Computed values

Task: estimate the r²SCAN result for Ga₂MnZr [P4/mmm, #123].
Answer: Ga 4p electron count per atom (filled states) 2.3 and occupied Ga 4p band centre relative to EF -3.22 eV

Q: What does HISS give for a (101̄0)-oriented Cs₃ClBr₂ surface [P3̄m1, #164] (8.7 Å thin film)?
A: The surface ionization potential (IP) is 6.09 eV.